Computed values

Calculations on ScNb$_{2}$Ga$_{2}$ (P4/mbm, No. 127) with DFT (r2SCAN) yield a Sc-3d N(E$_{F}$) per eV per Sc atom of 0.66, a Nb-4d N(E$_{F}$) per eV per Nb atom of 1.14, a Ga-4s N(E$_{F}$) per eV per Ga atom of 0.007 and a Ga-4p N(E$_{F}$) per eV per Ga atom of 0.11.
With DFT (r2SCAN), we obtain for LaCu$_{2}$Ga$_{3}$ (P6/mmm, No. 191) an atomic volume of 17.3 Å3/atom.